Simulation summary

Crystal  Space group  System  Method  Calculated bandgap [eV]
BaPb₂P₂  P-3m1, #164  -  HSE06  0.6
Ba₂TiSnO₆  Fm-3m, #225  -  DD-r²SCANH with spin-orbit coupling  5.2
lutetium orthoaluminate (LuAlO₃)  Pnma, #62  -  HSE06  7.8
ordered GaTe₀.₂₅Se₀.₅S₀.₂₅  -  two-dimensional crystal  GGA-PBE  1.7
3R-LaCuO₂  -  -  HSEsol  3.9
AgCuIBr  R3m  -  r²SCAN+rVV10  1.2
Cu3(TeO3)2F2  C2/m  -  r²SCAN+D4  1.0
Cr₂V₃Se₆  C2/m, #12  -  HSE06  1.1
TlTeOF₅  Cm, #8  -  r²SCAN+rVV10  3.2
B₅PS₄  P3m1, #156  -  HSE06  1.9
S3Br2  P2/c  -  HSE06  2.2
In₂AlP₂As  I-4m2, #119  -  HSE06  1.7